We ran LDA on Zn2SnSiAsP3 (P1) (remark: doubtful: it includes the strain energy of another functional's geometry) and found that its enthalpy of mixing ΔH_mix from the I-4 end members Zn2SnSiAs4 and Zn2SnSiP4 is 4.004 meV atom⁻¹.